First-principles data

As2Rh5Sr in Immm; PBEsol+DMFT at 600 K with a fixed double counting; magnetic-ion character at the poorer band edge in DMFT, set to 0 if gapless or if a wide band determines the gap: 0.00 %
Co2FeSi in Fm-3m, u: 6.2, double counting: fixed, bands: r2scan, kelvin: 600; r2SCAN+DMFT at 600 K with U = 6.2 eV and a fixed double counting; magnetic-ion character at the poorer band edge in DMFT, set to 0 if gapless or if a wide band determines the gap: 0.00 %
Zr2FeNi in Pmma, double counting: fixed, bands: pbesol, kelvin: 600; PBEsol+DMFT at 600 K with a fixed double counting; magnetic-ion character at the poorer band edge in DMFT, set to 0 if gapless or if a wide band determines the gap: 0.00 %
CaNi4O6 in Cmcm; PBEsol+DMFT at 600 K; magnetic-ion character at the poorer band edge in DMFT, set to 0 if gapless or if a wide band determines the gap: 0.00 %
Co2Ge3S8 in P-4, double counting: following, bands: pbesol, kelvin: 600; PBEsol+DMFT at 600 K; magnetic-ion character at the poorer band edge in DMFT, set to 0 if gapless or if a wide band determines the gap: 27 %
Pd5V in P4/mmm, double counting: fixed, bands: pbesol, kelvin: 600; PBEsol+DMFT at 600 K with a fixed double counting; magnetic-ion character at the poorer band edge in DMFT, set to 0 if gapless or if a wide band determines the gap: 0.00 %
Ni2Pd7Te in C2/m, double counting: fixed, bands: pbesol, kelvin: 600; PBEsol+DMFT at 600 K with a fixed double counting; magnetic-ion character at the poorer band edge in DMFT, set to 0 if gapless or if a wide band determines the gap: 0.00 %
CrGe2 in I4/mcm, double counting: fixed, bands: pbesol, kelvin: 600; PBEsol+DMFT at 600 K with a fixed double counting; magnetic-ion character at the poorer band edge in DMFT, set to 0 if gapless or if a wide band determines the gap: 0.00 %
Ca3CoMnO6 in C2/c, double counting: fixed, bands: pbesol, kelvin: 600; PBEsol+DMFT at 600 K with a fixed double counting; magnetic-ion character at the poorer band edge in DMFT, set to 0 if gapless or if a wide band determines the gap: 11 %
MnNi7 in Fm-3m, j: 0.2, double counting: fixed, bands: pbesol, kelvin: 600; PBEsol+DMFT at 600 K with J = 0.2 eV and a fixed double counting; magnetic-ion character at the poorer band edge in DMFT, set to 0 if gapless or if a wide band determines the gap: 0.00 %
CoZn in P4/mmm, double counting: fixed, bands: r2scan, kelvin: 300; r2SCAN+DMFT at 300 K with a fixed double counting; magnetic-ion character at the poorer band edge in DMFT, set to 0 if gapless or if a wide band determines the gap: 0.00 %
Al3Fe4 in I4/mmm; r2SCAN+DMFT at 600 K with a fixed double counting; magnetic-ion character at the poorer band edge in DMFT, set to 0 if gapless or if a wide band determines the gap: 0.00 %